When ordered Hf2In0.5Al0.5 (space group Cmmm) is calculated with PBEsol, the unit-cell volume (12 atoms) is 246.7 Å³.
We ran optPBE-vdW on Ca4TeSI2 (space group P2/m) and found that its unit cell volume (Z = 1) is 244.5 Å³ and its volume per atom is 30.56 Å³.
We ran SCAN+rVV10 on LaBrI2 (space group P2_1/m) and found that its unit cell volume (Z = 2) is 290.7 Å³.
When Na4Sc3SbSe8 (space group R-3m) is calculated with r²SCAN, the unit cell volume (hexagonal axes, Z = 3) is 1140 Å³.